Within DFT-HSE06, BiMn(BO<sub>3</sub>)<sub>2</sub> in P-1, triclinic is found to have a sizes of the largest moments within atomic spheres (Mn) of 3.39 μB.
Within r2SCAN+U, CsPb<sub>2</sub>PuO<sub>6</sub> in R3, rhombohedral is found to have a net moment of 0.00 μB per atom.